PET-OMat-S (machine-learned potential) run on triclinic ordered SiS1.5Se0.5 (P1), P1 atomic arrangement (remark: doubtful: it includes the strain energy of another functional's geometry) finished: relative energy vs. Cm ordering = -0.328 meV per atom